DFT results

Calculations on orthorhombic LiRu3Al4 intermetallic (Pmmm, #47) with DFT (LDA) yield a magnetization M of 0.00 Bohr magnetons per atom.
With r2SCAN+rVV10 shifted to the HSE06 gap, we obtain for spinel MnLu2Se4 a direct optical absorption coefficient α at λ = 589 nm of 0.00 per μm and a theoretical maximum power conversion efficiency of a 0.5 μm thick solar cell from direct absorption of 7.7 %.
Calculations on Rb2SrP2O7 (C2/c) with DFT (r2SCAN) yield an effective mass of electrons of 0.49 m0.
Calculations on a (110) slab of orthorhombic Y3Ga5 intermetallic (Pnma, #62) (Ga-terminated, with half a layer of Ga, Ga and YGa beneath) with DFT (r2SCAN) yield a specific surface energy of 1.26 J m-2.
Calculations on triclinic Zr15VO32 (zirconium vanadium oxide) (P1, #1) with DFT (r2SCAN) yield a bulk modulus B of 202 GPa.
Calculations on a Sb self-interstitial in triclinic CsSbH2Cl8 (P-1, #2) with r2SCAN+rVV10 with HSE06 band edges (remark: further charges may be stable) yield a (+3/+2) thermodynamic transition level above the valence band edge of 0.59 eV, a (+3/+2) thermodynamic transition level below the conduction band edge of 2.81 eV, a (+2/+1) thermodynamic transition level above the valence band edge of 1.27 eV, a (+2/+1) thermodynamic transition level below the conduction band edge of 2.13 eV, a (+1/0) thermodynamic transition level above the valence band edge of 1.97 eV and a donor ionization energy (+1/0) of 1.43 eV.
Calculations on filled skutterudite Ru4EuP12 with DFT (r2SCAN) yield a C_abs/V of a small sphere in water (400–700 nm) of 4.7 μm²/μm³ and a C_abs/V of a small sphere in water (700–1350 nm) of 3.7 μm²/μm³.
With r2SCAN + spin-orbit coupling, we obtain for MgCd2Se3 (Imm2) a Seebeck coefficient S (undoped, DOS scattering, 900 K) of -913 μV K⁻¹.
With r2SCAN+rVV10, we obtain for orthorhombic Cs2MoSe4 (cesium molybdenum selenide) (Pnma, #62) a hole eff. mass (b direction) of 0.88 m0, a hole effective mass along the c axis of 1.7 m0 and an a-axis hole mass m_h,a of 6.9 m0.
In experiments on Na2Cu(SO4)2·2H2O (P21/c), the density is 2.95 g/cm³ (kroehnkite, calculated from X-ray cell). With DFT (r2SCAN), we obtain for Na2Cu(SO4)2·2H2O (P21/c) a G-modulus of 25.6 GPa, a modulus of elasticity in tension of 64.6 GPa, a Poisson's ratio of 0.26, a ρ of 2.94 g/cm^3, a bulk modulus of 44.9 GPa and a universal anisotropic index of 0.26.
With DFT (r2SCAN), we obtain for tetragonal Zr4TiCo intermetallic (P4/mcc, #124) a ρλ product along the least favorable axis of 28.0 ×10⁻¹⁶ Ω m².
With DFT (r2SCAN), we obtain for tetragonal Ag2Au8Ge (silver gold germanide) (P4/mmm, #123) (remark: metallic, and in good metals electrons carry most of the heat) a ratio of bulk modulus to shear modulus of 5.81, a longitudinal speed of sound of 3.15 km s⁻¹, a transverse speed of sound of 1.18 km s⁻¹, an average elastic wave velocity v_m of 1.34 km s⁻¹, a Debye temperature of 152 K and a κ_ph,min of 0.45 W/m-K.
Calculations on monoclinic Lu2C2N4O (C2/c, #15) with r2SCAN0 yield a calculated minimum direct band gap of 6.136 eV.
With hybrid DFT (HSE06), we obtain for Pb substituting for Nb in melt-quenched amorphous Nb–O (28.6 at.% Nb and 71.4 at.% O) (mean over sites) (remark: this method failed its lab check; a learned potential made the glass) an acceptor ionization energy (0/-1) of 1.23 eV, a (0/-1) thermodynamic transition level below the conduction band edge of 3.08 eV, a (-1/-2) thermodynamic transition level above the valence band edge of 2.75 eV, a (-1/-2) thermodynamic transition level below the conduction band edge of 1.56 eV, a (-2/-3) thermodynamic transition level above the valence band edge of 1.97 eV and a (-2/-3) thermodynamic transition level below the conduction band edge of 2.35 eV.
Calculations on tetragonal WRh2Cu intermetallic (I4/mmm, #139) with DFT (r2SCAN) yield a bulk modulus B of 280 GPa.
With DFT (r2SCAN), we obtain for tetragonal Ti4WN5 (titanium tungsten nitride) (I4/m, #87) a ρ of 7.72 g/cm^3, a cohesive energy of the solid of 6.63 eV atom⁻¹ and a density of states at the Fermi energy of 0.41 per eV per atom.